* lithium indium telluride (LiInTe2) (space group P-3m1), external pressure of 6 GPa: DFT-LDA lowest ω_opt(Γ) (< 0 if imaginary) 108.9 cm⁻¹
* ZnGaAlS2O2 (space group C2), -1% biaxial strain in the (001) plane: GGA-PBEsol lowest ω_opt(Γ) (< 0 if imaginary) 104.5 cm⁻¹
* L12 Fe3Ge, -3% axial strain in the [111] direction: SevenNet-0 (machine-learned potential) lowest ω_opt(Γ) (< 0 if imaginary) 69.76 cm⁻¹
* ordered Mg0.25Cd0.75S (space group R3m), (10-10) plane strained biaxially by -4.5%, remaining dimensions unchanged: HSE lowest ω_opt(Γ) (< 0 if imaginary) 28.26 cm⁻¹
* ordered Hg0.2Zn0.8Te (space group P3m1): Stillinger-Weber (force field) lowest ω_opt(Γ) (< 0 if imaginary) 14.83 cm⁻¹
* ilmenite cadmium metastannate: r²SCAN+D3(BJ) lowest ω_opt(Γ) (< 0 if imaginary) 110.8 cm⁻¹, direction-averaged optical dielectric constant 4.308, directionally averaged long-wavelength refractive index 2.075
* FeB (space group P-6m2), +0.75% biaxial strain in the (11-20) plane: PET-OMAD-S (machine-learned potential) lowest ω_opt(Γ) (< 0 if imaginary) 539.9 cm⁻¹
* NbPt3 (space group Pm-3m): AM05 lowest ω_opt(Γ) (< 0 if imaginary) 109.8 cm⁻¹
* CaCu4Zn2 (space group I4/mmm): HSE lowest ω_opt(Γ) (< 0 if imaginary) 93.77 cm⁻¹
* lead dioxide (PbO2) (space group Pnnm), external pressure of 4.5 GPa: MACE-MPA-0 (machine-learned potential) lowest ω_opt(Γ) (< 0 if imaginary) 51.59 cm⁻¹
* KHBrI (space group Pm): DFT-LDA lowest ω_opt(Γ) (< 0 if imaginary) 44.41 cm⁻¹, direction-averaged optical dielectric constant 3.154, directionally averaged long-wavelength refractive index 1.776
* SrP4 (space group P21/c): PET-MAD-S 1.6 (machine-learned potential) lowest ω_opt(Γ) (< 0 if imaginary) 58.30 cm⁻¹, mean phonon thermal conductivity κph at a temperature of 300 K 3.249 W m-1 K-1, mean phonon thermal conductivity κph at 300 K, excluding phonon-isotope scattering 3.254 W m-1 K-1
* Rb2LiMoF6 (space group Fm-3m): HISS lowest ω_opt(Γ) (< 0 if imaginary) 95.34 cm⁻¹
* PdAlTe4 (space group C2/m), -1.6% (001) biaxial strain: r²SCAN lowest ω_opt(Γ) (< 0 if imaginary) 65.91 cm⁻¹
* ordered GeS0.5Se0.25Te0.25 (space group Cm), external pressure of 1.5 GPa: GGA-PBEsol lowest ω_opt(Γ) (< 0 if imaginary) 59.11 cm⁻¹
* Pd2AuZn3 (space group P4/mmm): HSE lowest ω_opt(Γ) (< 0 if imaginary) 59.43 cm⁻¹
* ScNb5 (space group Cmmm): PET-MAD-S 1.6 (machine-learned potential) lowest ω_opt(Γ) (< 0 if imaginary) 109.5 cm⁻¹
* ScRuIn (space group I4mm): PET-OMat-S (machine-learned potential) lowest ω_opt(Γ) (< 0 if imaginary) 135.3 cm⁻¹
* Ra2LaBiO6 (space group R-3): SOGGA lowest ω_opt(Γ) (< 0 if imaginary) 17.57 cm⁻¹, direction-averaged optical dielectric constant 5.056, directionally averaged long-wavelength refractive index 2.249, birefringence Δn (ne − no) -0.020
* Cu3Au-type Mn3Pt, -1.2% axial strain in the [110] direction: PET-OMat-S (machine-learned potential) lowest ω_opt(Γ) (< 0 if imaginary) 131.8 cm⁻¹
* ordered PbS0.8Te0.2 (space group R-3m), (11-20) plane strained biaxially by +2%, remaining dimensions unchanged: r²SCAN lowest ω_opt(Γ) (< 0 if imaginary) -59.26 cm⁻¹
* KAg3ZrSe4 (space group P-43m), +1.6% axial strain in the [110] direction: HISS lowest ω_opt(Γ) (< 0 if imaginary) 39.34 cm⁻¹
* ordered KTa0.75Nb0.25O3 (space group Im-3m): GGA-PBEsol (remark: doubtful: two programs disagree under PBEsol) lowest ω_opt(Γ) (< 0 if imaginary) -84.14 cm⁻¹
* Ba2Ag2SeTeBr2 (space group P4mm): HSE lowest ω_opt(Γ) (< 0 if imaginary) 21.56 cm⁻¹
* K4BeAs2 (space group R-3m): GGA-PBEsol lowest ω_opt(Γ) (< 0 if imaginary) 39.91 cm⁻¹
* Ge6SSeTe4 (space group P3m1), (0001) plane strained biaxially by -3%, remaining dimensions unchanged: rVV10 lowest ω_opt(Γ) (< 0 if imaginary) 33.24 cm⁻¹
* Ga3TeSe2 (space group Cm), +1% biaxial strain in the (001) plane, other dimensions held: rVV10 lowest ω_opt(Γ) (< 0 if imaginary) 45.98 cm⁻¹
* Na2CdSnSe4 (space group I-4), using the Na2CdSnS4 cell parameters: r²SCAN lowest ω_opt(Γ) (< 0 if imaginary) 16.95 cm⁻¹, direction-averaged optical dielectric constant 4.960, directionally averaged long-wavelength refractive index 2.227, birefringence Δn (ne − no) 0.033
* Sc2NiBi (space group Amm2): GGA-PBEsol lowest ω_opt(Γ) (< 0 if imaginary) 76.93 cm⁻¹
* antiperovskite Sr3SnO (space group Pm-3m), -2.4% biaxial strain in the (001) plane: MACE-MPA-0 (machine-learned potential) lowest ω_opt(Γ) (< 0 if imaginary) 73.98 cm⁻¹
* ordered Ba0.25Sr0.75HAs (space group Imm2): HSE lowest ω_opt(Γ) (< 0 if imaginary) -340.0 cm⁻¹
* GdLiO2 (space group R-3m): SevenNet-0 (machine-learned potential) lowest ω_opt(Γ) (< 0 if imaginary) 67.40 cm⁻¹